According to r2SCAN+rVV10, orthorhombic CdAgK2Cl5 (space group Cmc21, No. 36) has a V/N of 25.5 A^3/atom.
According to diffusion Monte Carlo on cohesion (with LDA's fixed nodes), beta-Si3N4 has a cohesive energy E_coh from diffusion quantum Monte Carlo of 6.11 eV per atom. Measurements on Si3N4 (hexagonal) find a cohesive energy of 5.93 eV per atom (atomization energy from thermochemical data at 298 K).
At the DFT (r2SCAN) level, tetragonal Mn3Cr2Ti (space group P4/mmm, No. 123) shows a d(log moment)/d(log volume) of 1.05 and a bulk modulus (K) of 80.4 GPa.
At the r2SCAN+rVV10 level, a (001) slab of orthorhombic TlCdSb (space group Pnma, No. 62) (terminated by Tl over CdSb) shows a mean of the two principal surface stresses (tension positive) of 1.0 N/m.
At the DFT (r2SCAN) level, O3-TiLiS2 shows a Re(ε) at 633 nm of 6.2 and an imaginary part of the dielectric constant at a wavelength of 633 nm of 0.65.
According to hybrid DFT (HSE06), tetragonal HfInPd2 (space group P4/mmm, No. 123) has a mean density of states in a window of roughly ±0.2 eV centred on EF of 0.344 states/eV per atom and an average electron speed at the Fermi level of 5.403 10⁵ m/s.
According to DFT (r2SCAN), orthorhombic GaNaO2 (space group Pna21, No. 33) (300 K) has a frequency at which the normalised accumulated lattice thermal conductivity for 100 nm crystallites reaches 50% of 83 cm-1 and a frequency at which the normalised accumulated lattice thermal conductivity for 100 nm crystallites reaches 90% of 202 cm-1.
According to r2SCAN+U, monoclinic Li2MnS2O8 (space group P21/c, No. 14) has an average phonon frequency of the Li atoms of 373 cm-1, an average phonon frequency of the Mn atoms of 181 cm-1, an average phonon frequency of the S atoms of 692 cm-1 and an average phonon frequency of the O atoms of 510 cm-1.
At the DFT (r2SCAN) level, monoclinic Na2H5B (space group Cm, No. 8) shows a computed electronic band gap of 5.06 eV.
According to DFT (PBEsol), monoclinic GaScN2 (space group Cm, No. 8) has an enthalpy of formation of -1.11 eV per atom.
At the DFT (r2SCAN) level, tetragonal GaPd3La2As4 (space group P-4m2, No. 115) shows a 5d-projected electron count per La site in the occupied bands of 2.0, an EF-referenced center of mass of the occupied La 5d partial DOS of -3.10 eV, a 4f-projected electron count per La site in the occupied bands of 0.2, an EF-referenced center of mass of the occupied La 4f partial DOS of -1.80 eV, a 4d-projected electron count per Pd site in the occupied bands of 9.2 and an EF-referenced center of mass of the occupied Pd 4d partial DOS of -3.74 eV.
According to r2SCAN+rVV10, tetragonal SnGa2CdAs4 (space group I-42m, No. 121) has a Pugh's ratio B/G of 1.91, a longitudinal sound velocity of 4.47 km s⁻¹, a transverse speed of sound of 2.48 km s⁻¹, a mean sound speed of 2.77 km s⁻¹, a Debye characteristic temperature of 281 K and a glass limit of κ_lat of 0.61 W/(m·K).
At the DFT (r2SCAN) level, BaCuRuO5 (space group P-1) shows an elastic stiffness constant C44 of 51.7 GPa, an elastic stiffness constant C55 of 64.3 GPa, an elastic stiffness constant C66 of 49.3 GPa, an elastic stiffness constant C14 of -4.4 GPa, an elastic stiffness constant C15 of 35.5 GPa and an elastic stiffness constant C16 of -29.5 GPa.
According to r2SCAN with HSE06 band edges, a Na-on-Sb antisite defect in cubic Na3SbO3 (space group I-43m, No. 217) (remark: further charges may be stable) has a zero-phonon line for hole capture in charge state -2 of 2.19 eV, a relaxation energy E_rel (hole capture, initial charge -2) of 0.58 eV, an average phonon energy ⟨ħω⟩ for hole trapping at a defect of charge -2 of 38 meV, a lower limit on the Huang–Rhys factor for hole capture by a center of charge -2 of 15.0, a classical nonradiative hole-trapping barrier (defect charge -2 before capture) of 1.13 eV and an emission maximum assuming radiative hole capture by a center of charge -2 of 1.61 eV.
At the r2SCAN+rVV10 level, amorphous As48Se52 (remark: a learned potential made the glass) shows an average Z*(As) of 1.30 e and an average Z*(Se) of -1.20 e.
At the r2SCAN+rVV10 level, rhombohedral Ce3CaRb4S8 (space group R-3m, No. 166) shows a N(EF) of 0.88 per eV per atom.
According to r2SCAN+U, tetragonal ZrCrF6 (space group I4/mmm, No. 139) has a Weiss constant θ of -5.9 K.
According to HSE06+BSE, rhombohedral NiSrH6 (space group R-3m, No. 166) has an onset of the high-absorption region (α ≥ 10/μm) of 2.950 eV, a 589 nm reflectivity of 19.87 % and a refractive index at 589 nm of 2.608.
At the r2SCAN + SOC level, tetragonal PtSrBr4 (space group I-4m2, No. 119) shows a spin-orbit-induced spin splitting in the valence band of 17 meV, a linear-in-k valence-band spin-splitting parameter of 0.09 eV Å and a conduction-electron spin splitting of 21 meV.
According to DFT (r2SCAN), tetragonal FeMnYSi2 (space group I-4m2, No. 119) (remark: metallic, and in good metals electrons carry most of the heat) has a Pugh's ratio B/G of 1.30, a longitudinal sound velocity of 6.36 km s⁻¹, a transverse speed of sound of 3.92 km s⁻¹, a mean sound speed of 4.32 km s⁻¹, a Debye characteristic temperature of 512 K and a glass limit of κ_lat of 1.2 W/(m·K).
According to r2SCAN + SOC, p-type transport in cubic TiCs2F6 (space group Fm-3m, No. 225) (remark: The holes are so heavy that they may hop rather than move in bands, which the calculation assumes) has an absolute Seebeck coefficient S(T = 300 K) at doping level N = 1e+18 cm⁻³ of 884 uV/K, an absolute Seebeck coefficient S(T = 300 K) at doping level N = 1e+19 cm⁻³ of 686 uV/K, an absolute Seebeck coefficient S(T = 300 K) at doping level N = 1e+20 cm⁻³ of 487 uV/K and an absolute Seebeck coefficient S(T = 300 K) at doping level N = 1e+21 cm⁻³ of 288 uV/K.
At the r2SCAN+rVV10 level, monoclinic AlGaHgTe2Se2 (space group C2, No. 5) shows a formation energy relative to the convex hull of 43 meV atom⁻¹, an atomization energy per atom of 3.10 eV per atom, a ρ_calc of 5.85 g cm⁻³ and a DFT+SOC formation energy of -0.542 eV per atom.
At the r2SCAN, for the best-conducting or the mean polarisation level, BaNi4F12 (space group Im-3) shows a first plasmon energy Ep (best-conducting or mean polarisation) of 1.82 eV.
At the DFT (r2SCAN) level, Ba3Ga5 (space group Cmcm) shows an imaginary part of the dielectric constant due to interband transitions at 0.5 eV of 27, an imaginary part of the dielectric constant due to interband transitions at 0.75 eV of 26, an imaginary part of the dielectric constant due to interband transitions at 1 eV of 21, an imaginary part of the dielectric constant due to interband transitions at 1.25 eV of 18, an imaginary part of the dielectric constant due to interband transitions at 1.5 eV of 18 and an imaginary part of the dielectric constant due to interband transitions at 2 eV of 16.